Computed values

We ran HSE06 on orthorhombic BaCaZr2O6 [Imm2, orthorhombic] and found that its high-frequency dielectric constant ε_∞ is 4.14, its RI is 2.03, its double refraction is 0.001, its electronic zero-frequency reflectivity R(0) is 0.116 and its α_el is 17.1 Å³ per formula unit.
We ran HSE06 on V2MoO8 [Cmm2] and found that its high-frequency dielectric constant ε_∞ is 5.24, its RI is 2.29, its double refraction is 0.574, its electronic zero-frequency reflectivity R(0) is 0.154 and its α_el is 19.8 Å³ per formula unit.
We ran r2SCAN on triclinic Ag3Cu3P2S8 [P1, triclinic] and found that its high-frequency dielectric constant ε_∞ is 7.51, its ionic dielectric constant is 2.05, its RI is 2.74, its double refraction is 0.080, its electronic zero-frequency reflectivity R(0) is 0.216 and its α_el is 50.2 Å³ per formula unit.
When tetragonal Li4NpO5 [I4/m, tetragonal] is calculated with HSE06, the high-frequency dielectric constant ε_∞ is 3.80, the RI is 1.95, the double refraction is 0.021, the electronic zero-frequency reflectivity R(0) is 0.104 and the α_el is 11.3 Å³ per formula unit.